r2SCAN gives the (110) surface of MgHf2In3 [Cmmm] (ending in In over Hf) a work function of 4.2 eV.
r2SCAN predicts that TaRuAu [No. 107] has a field gradient Vzz (Ta) of 7.93 ×10²¹ V/m², a field gradient's asymmetry (Ta) of 0.00, a quadrupole coupling size (Ta) of 608 MHz, a highest NQR line (Ta) of 130 MHz, a field gradient Vzz (Ru) of -17.4 ×10²¹ V/m² and a field gradient's asymmetry (Ru) of 0.00.